First-principles data

When CdHg2Zn2Se5 [I-4m2] is calculated with PBEsol, the unit-cell volume is 521.4 Å³, the number of formula units Z is 2 and the volume per atom is 26.07 Å³.
When wurtz-stannite AgCd2GaS4 is calculated with revPBE, the unit-cell volume is 397.6 Å³ and the number of formula units Z is 2.
When HfTi2ZnGa6Al2 [Pmmm] is calculated with r²SCAN, the unit-cell volume (Z = 1) is 187.4 Å³.
When TaVO4 [#14] is calculated with PBEsol, the unit-cell volume (Z = 2) is 130.8 Å³.